Calculations on RbNaIn₂Te₄ (space group No. 7) with DFT-r2SCAN yield a magnetic moment per formula unit of 0.00 μB.